Calculated properties

- CrGeTe3 [R-3]: r2SCAN+rVV10 quadrupole coupling size (Ge) 27.3 MHz, highest NQR line (Ge) 4.55 MHz, field gradient Vzz (Te) 41.4 ×10²¹ V/m², field gradient's asymmetry (Te) 0.27
- NH4NaPO3F·H2O [Pc], electrons: r2SCAN + spin-orbit coupling Seebeck coefficient at 600 K (doping 1e+18 per cm³) -500 μV/K, Seebeck coefficient at 600 K (doping 1e+19 per cm³) -304 μV/K, Seebeck coefficient at 600 K (doping 1e+20 per cm³) -128 μV/K
- MgPd2Cu [Fm-3m], (111) surface, ending in half a plane of Pd over Cu: DFT (r2SCAN) work function 4.6 eV
- Tm3Ru2Ga9 [Immm]: DFT (r2SCAN) volume 17 Å³ per atom
- C13H18BF4NO2 [P2_1]: r2SCAN+rVV10 shifted to the HSE06 gap onset of direct absorption at 1 per μm 5.40 eV, theoretical onset above band gap 0.03 eV, onset of direct absorption at 10 per μm 5.53 eV, direct absorption at 589 nm 0.00 per μm, efficiency of an ideal solar cell 0.5 μm thick by direct absorption 0.0 %
- Ga5TiO4 [P-3m1]: DFT (r2SCAN) volume 13 Å³ per atom
- PbB4O7 [Pmn2_1]: DFT (r2SCAN) field gradient Vzz (Pb) -7.84 ×10²¹ V/m², field gradient's asymmetry (Pb) 0.76
- Mg2RhH5 [P4/nmm]: DFT (r2SCAN) electron mass (in the ab plane) 0.65 m_e, electron mass (along c) 0.35 m_e
- ordered Sr0.5Ca0.5Sn3 [R-3m]: DFT (r2SCAN) absorption of a small sphere in water (400 to 700 nm) 12 μm²/μm³, absorption of a small sphere in water (700 to 1350 nm) 2.8 μm²/μm³
- CuAl2Si2O7F2 [Pnma]: r2SCAN+U energy above hull 0.0 meV/atom, density 3.63 g/cm³
- NaH3N3C3O3Cl [R3m], -2.25% biaxial strain in the (0001) plane: DFT (LDA) volume 12 Å³ per atom
- a-Si0.54Al0.26Y0.14B0.06OxNy (N/(N+O) = 0.45): r2SCAN+rVV10 (remark: a learned potential made the glass) longitudinal speed of sound 7.58 km/s, transverse speed of sound 4.19 km/s
- Ni2RhPt [I-4m2]: DFT (r2SCAN) net magnetic moment 0.8 μB per atom
- AuAsOSe [P2_1]: DFT (r2SCAN) energy above hull 90 meV/atom, cohesive energy 3.43 eV/atom, density 6.50 g/cm³, formation energy with spin-orbit coupling -0.501 eV/atom
- TiMnFePt [F-43m], +2.25% biaxial strain in the (001) plane, other dimensions held: DFT-PBEsol density of states within about 0.2 eV of the Fermi level 0.455 states/eV per atom, mean Fermi velocity 3.058 10⁵ m/s, spin polarisation near the Fermi level 48.91 %, largest spin moment on one atom 3.357 μB, magnetocrystalline anisotropy (positive for an easy axis) -0.026 meV/atom, magnetocrystalline anisotropy per volume (positive for an easy axis) -0.300 MJ/m³
- TiWPtAl3 [Amm2]: PET-MAD-S 1.6 (machine-learned potential) (remark: without LO-TO splitting) highest zone-center phonon frequency 384 cm⁻¹